First-principles data

r2SCAN+U run on Ca1 La1 Mn1 Nb1 O6 (space group Pc, monoclinic) finished: elastic constant (C46) = 0.8 GPa
r2SCAN+rVV10 run on Sb3 Sr4 (space group I-43d, cubic) finished: elastic constant (C11) = 73.4 GPa, elastic constant (C12) = 17.8 GPa, elastic constant (C44) = 14.5 GPa
r²SCAN run on ScZr5Al6 (space group Immm) finished: elastic constant (C44) = 100 GPa, elastic constant (C55) = 40.7 GPa, elastic constant (C66) = 99.7 GPa
r2SCAN+rVV10 run on Tl3Sr2UTe6 (space group C2/m) finished: elastic constant (C11) = 49.9 GPa, elastic constant (C12) = 15.3 GPa, elastic constant (C13) = 22.5 GPa, elastic constant (C22) = 48.4 GPa, elastic constant (C23) = 20.3 GPa, elastic constant (C33) = 45.4 GPa
r²SCAN run on Sc5Fe (space group C2/m) finished: elastic constant (C44) = 34.7 GPa, elastic constant (C55) = 34.9 GPa, elastic constant (C66) = 32.4 GPa, elastic constant (C15) = -4.2 GPa, elastic constant (C25) = -10.2 GPa, elastic constant (C35) = 11.0 GPa
r²SCAN run on La1 Mo1 O1 P1 (space group P4/nmm, tetragonal) finished: elastic constant (C11) = 171 GPa, elastic constant (C12) = 132 GPa, elastic constant (C13) = 68.7 GPa, elastic constant (C33) = 154 GPa, elastic constant (C44) = 47.2 GPa, elastic constant (C66) = 79.8 GPa
r²SCAN run on NbRhAu (space group I4mm) finished: elastic constant (C11) = 254 GPa, elastic constant (C12) = 239 GPa, elastic constant (C13) = 148 GPa, elastic constant (C33) = 309 GPa, elastic constant (C44) = 66.9 GPa, elastic constant (C66) = 130 GPa
r²SCAN run on B1 Mo1 Ta1 (space group Cmcm, orthorhombic) finished: elastic constant (C44) = 158 GPa, elastic constant (C55) = 193 GPa, elastic constant (C66) = 174 GPa
r²SCAN run on Co2 Si1 Zr2 (space group C2/c, monoclinic) finished: elastic constant (C46) = 18.4 GPa
r2SCAN+rVV10 run on Be1 Cd4 Se5 (space group I-4, tetragonal) finished: elastic constant (C16) = 7.7 GPa
r²SCAN run on Ca1 Mg2 O6 W1 (space group R3, rhombohedral) finished: elastic constant (C15) = 15.6 GPa
r2SCAN+rVV10 run on Bi4 Pt3 (space group C2/m, monoclinic) finished: elastic constant (C11) = 142 GPa, elastic constant (C12) = 70.5 GPa, elastic constant (C13) = 59.4 GPa, elastic constant (C22) = 142 GPa, elastic constant (C23) = 76.5 GPa, elastic constant (C33) = 116 GPa
r2SCAN+U run on Ba1 O20 Ti11 (space group P-1, triclinic) finished: elastic constant (C44) = 84.4 GPa, elastic constant (C55) = 94.4 GPa, elastic constant (C66) = 81.3 GPa, elastic constant (C14) = 3.0 GPa, elastic constant (C15) = -4.0 GPa, elastic constant (C16) = -2.9 GPa
r²SCAN run on Cd1 Hf1 (space group P4/nmm, tetragonal) finished: elastic constant (C11) = 179 GPa, elastic constant (C12) = 27.4 GPa, elastic constant (C13) = 69.8 GPa, elastic constant (C33) = 107 GPa, elastic constant (C44) = 57.6 GPa, elastic constant (C66) = 15.7 GPa
r2SCAN+rVV10 run on C5H6AgNO3 (space group P21/c, monoclinic) finished: elastic constant (C11) = 30.2 GPa, elastic constant (C12) = 15.5 GPa, elastic constant (C13) = 23.6 GPa, elastic constant (C22) = 18.2 GPa, elastic constant (C23) = 11.2 GPa, elastic constant (C33) = 40.0 GPa
r²SCAN run on Nb14 Ru1 Ta1 (space group P4/mmm, tetragonal) finished: elastic constant (C11) = 274 GPa, elastic constant (C12) = 140 GPa, elastic constant (C13) = 140 GPa, elastic constant (C33) = 276 GPa, elastic constant (C44) = 22.6 GPa, elastic constant (C66) = 21.0 GPa
r²SCAN run on Au2 Ba3 Ge4 (space group C2/m, monoclinic) finished: elastic constant (C44) = 29.9 GPa, elastic constant (C55) = 32.1 GPa, elastic constant (C66) = 29.2 GPa, elastic constant (C15) = -5.8 GPa, elastic constant (C25) = -8.6 GPa, elastic constant (C35) = -9.3 GPa
r²SCAN run on CuPt-type InGaP2 finished: elastic constant (C11) = 137 GPa, elastic constant (C12) = 45.4 GPa, elastic constant (C13) = 39.6 GPa, elastic constant (C33) = 157 GPa, elastic constant (C44) = 38.0 GPa, elastic constant (C14) = -12.1 GPa
r²SCAN run on Li2 Nb2 O7 Sr1 (space group I4/mmm, tetragonal) finished: elastic constant (C11) = 327 GPa, elastic constant (C12) = 112 GPa, elastic constant (C13) = 68.1 GPa, elastic constant (C33) = 96.7 GPa, elastic constant (C44) = 73.5 GPa, elastic constant (C66) = 87.5 GPa
r²SCAN run on Ce1 Ni1 Sn1 (space group Pnma, orthorhombic) finished: elastic constant (C44) = 36.8 GPa, elastic constant (C55) = 33.9 GPa, elastic constant (C66) = 46.7 GPa
r2SCAN+U run on F6 Fe1 Ge1 (space group P-1, triclinic) finished: elastic constant (C44) = 48.0 GPa, elastic constant (C55) = 25.9 GPa, elastic constant (C66) = 14.1 GPa, elastic constant (C14) = -24.1 GPa, elastic constant (C15) = 8.9 GPa, elastic constant (C16) = 3.0 GPa
r²SCAN run on Al1 Ba2 Zn3 (space group Cm, monoclinic) finished: elastic constant (C11) = 46.4 GPa, elastic constant (C12) = 24.1 GPa, elastic constant (C13) = 28.1 GPa, elastic constant (C22) = 67.0 GPa, elastic constant (C23) = 14.5 GPa, elastic constant (C33) = 36.3 GPa
r²SCAN run on C2 Co1 La1 (space group Cc, monoclinic) finished: elastic constant (C11) = 258 GPa, elastic constant (C12) = 107 GPa, elastic constant (C13) = 89.0 GPa, elastic constant (C22) = 254 GPa, elastic constant (C23) = 88.5 GPa, elastic constant (C33) = 343 GPa
r²SCAN run on Al3 Cu1 Ru2 (space group Cmmm, orthorhombic) finished: elastic constant (C11) = 341 GPa, elastic constant (C12) = 93.6 GPa, elastic constant (C13) = 137 GPa, elastic constant (C22) = 310 GPa, elastic constant (C23) = 138 GPa, elastic constant (C33) = 328 GPa
r2SCAN+rVV10 run on C1 Sc1 Y1 (space group C2/m, monoclinic) finished: elastic constant (C46) = -2.1 GPa
r²SCAN run on Si1 Sn2 Ta5 (space group I4/mcm, tetragonal) finished: elastic constant (C11) = 343 GPa, elastic constant (C12) = 135 GPa, elastic constant (C13) = 104 GPa, elastic constant (C33) = 355 GPa, elastic constant (C44) = 76.0 GPa, elastic constant (C66) = 111 GPa
r²SCAN run on Ni1 Ti12 Zn3 (space group P4/mmm, tetragonal) finished: elastic constant (C11) = 147 GPa, elastic constant (C12) = 82.2 GPa, elastic constant (C13) = 94.0 GPa, elastic constant (C33) = 162 GPa, elastic constant (C44) = 45.8 GPa, elastic constant (C66) = 55.6 GPa
r²SCAN run on orthorhombic HoAlO3 finished: elastic constant (C11) = 330 GPa, elastic constant (C12) = 144 GPa, elastic constant (C13) = 138 GPa, elastic constant (C22) = 365 GPa, elastic constant (C23) = 149 GPa, elastic constant (C33) = 396 GPa
r2SCAN+rVV10 run on BaHfAs2 (space group R-3m) finished: elastic constant (C11) = 121 GPa, elastic constant (C12) = 33.8 GPa, elastic constant (C13) = 50.6 GPa, elastic constant (C33) = 140 GPa, elastic constant (C44) = 59.5 GPa, elastic constant (C14) = 23.5 GPa
r2SCAN+rVV10 run on H3 I1 Li1 N1 (space group Cmc21, orthorhombic) finished: elastic constant (C44) = 5.6 GPa, elastic constant (C55) = 6.9 GPa, elastic constant (C66) = 5.3 GPa
r2SCAN+U run on C2 O6 V1 (space group P21/c, monoclinic) finished: elastic constant (C44) = 59.0 GPa, elastic constant (C55) = 64.2 GPa, elastic constant (C66) = 22.2 GPa, elastic constant (C15) = 22.8 GPa, elastic constant (C25) = -4.2 GPa, elastic constant (C35) = 16.2 GPa
r²SCAN run on Al1 Cu2 In1 S3 Se1 (space group P1, triclinic) finished: elastic constant (C44) = 42.1 GPa, elastic constant (C55) = 42.9 GPa, elastic constant (C66) = 41.2 GPa, elastic constant (C14) = 0.1 GPa, elastic constant (C15) = -0.8 GPa, elastic constant (C16) = -0.6 GPa